Simulation summary

We ran HSE12s on orthorhombic HfNb5Pd4Al6 [#38] and found that its unit cell volume (32 atoms) is 540.8 Å³.

When Cu2CdSiS4 [Pmn21] is calculated with r2SCAN meta-GGA, the unit-cell volume (16 atoms) is 305.8 Å³.

We ran r2SCAN meta-GGA on tetragonal PrHg6 [#123] and found that its unit cell volume is 182.8 Å³ and its number of formula units Z is 1.

When rhombohedral CoAl2Se4 [#166] is calculated with r2SCAN+rVV10, the cell volume V (hexagonal axes, 21 atoms) is 479.6 Å³ and the volume per atom is 22.84 Å³.